DFT results

r2SCAN predicts that TaReSi4 (space group P4/mmm, no. 123) has a net magnetic moment of 0.00 μB per formula unit.
PBE gives NiFeN (space group P4/mmm) a net magnetic moment of 0.00 μB per formula unit.